chalcopyrite CuAlSe2 (I-42d) by DFT-r2SCAN => volume of the conventional unit cell 345.8 Å³, number of formula units Z 4
rutile GeO2 (P4_2/mnm) by BEEF-vdW => volume of the conventional unit cell 58.74 Å³, number of formula units Z 2
trigonal Tb2NCl2 (P-3m1) by r²SCAN+D4 => volume of the conventional unit cell (Z = 1) 104.0 Å³
half-Heusler TiPtGe (F-43m) by vdW-DF-C09 => volume of the conventional unit cell 209.9 Å³, number of atoms in the cell 12, volume per atom 17.49 Å³
triclinic CsSrCl3 (P1) by PET-OMat-S+D3(BJ) (machine-learned potential) => volume of the conventional unit cell 180.9 Å³, number of formula units Z 1
tetragonal Rh3IrZn2 (P4/mmm) by DFT-r2SCAN => volume of the conventional unit cell 81.42 Å³, number of formula units Z 1
monoclinic Y3B2 (P2_1/m) by DFT-r2SCAN => volume of the conventional unit cell (Z = 16) 1616 Å³
trigonal LiNbTeO6 (P312) by vdW-DF-cx => volume of the conventional unit cell (9 atoms) 111.7 Å³, volume per atom 12.41 Å³
Ti4Mn (R-3c) by DFT-r2SCAN => volume of the conventional unit cell (hexagonal axes, 120 atoms) 2010 Å³
orthorhombic PON (I2_12_12_1) by DFT-r2SCAN => volume of the conventional unit cell (12 atoms) 149.2 Å³
Sn5Si3C2 (R3m) by HSE03 => volume of the conventional unit cell (hexagonal axes, 30 atoms) 607.7 Å³
tetragonal LiLuCrO4 (P4/nmm) by PBE+U => volume of the conventional unit cell 158.5 Å³, number of formula units Z 2
hexagonal BaAu5 (P6/mmm) by DFT-r2SCAN => volume of the conventional unit cell 133.5 Å³, number of atoms in the cell 6
HfTe (I41md) by DFT-PBEsol => volume of the conventional unit cell 182.0 Å³, number of formula units Z 4, volume per atom 22.75 Å³
Ga2Al3InN6 (P1) by DFT-PBEsol => volume of the conventional unit cell 138.1 Å³, number of atoms in the cell 12
tetragonal Pd8Ge (I4/mmm) by optB88-vdW => volume of the conventional unit cell 277.7 Å³, number of atoms in the cell 18, volume per atom 15.43 Å³
Ga4N3As (Cm) by DFT-HSE06 => volume of the conventional unit cell 221.8 Å³, number of formula units Z 2
rhombohedral NH4NaLi2Lu3Be2F17 (R3) by DFT-r2SCAN => volume of the conventional unit cell (hexagonal axes, 90 atoms) 941.4 Å³
tetragonal Y4RuIn3 (P4/mmm) by DFT-r2SCAN => volume of the conventional unit cell 197.7 Å³, number of atoms in the cell 8, volume per atom 24.71 Å³
monoclinic Y16Se16F15 (Pm) by DFT-r2SCAN => volume of the conventional unit cell (47 atoms) 1030 Å³, volume per atom 21.92 Å³
antiperovskite La3InN by DFT (LDA) => volume of the conventional unit cell 126.7 Å³, number of atoms in the cell 5
KGeNO (Pmmn) by DFT-HSE06 => volume of the conventional unit cell (8 atoms) 99.26 Å³
orthorhombic TaCu2 (Immm) by DFT-r2SCAN => volume of the conventional unit cell 82.20 Å³, number of atoms in the cell 6, volume per atom 13.70 Å³
HfSiSe (P4/nmm) by r²SCAN+rVV10 => volume of the conventional unit cell (6 atoms) 108.5 Å³, volume per atom 18.08 Å³